Q: What does DFT-r2SCAN give for LaHTe2 (P21/m)?
A: The volume of the unit cell is 246.4 Å³ and the number of atoms in the cell is 8.

Task: estimate the DFT-PBEsol result for Be2Os(CN)6 (Immm).
Answer: unit-cell volume (30 atoms) 561.6 Å³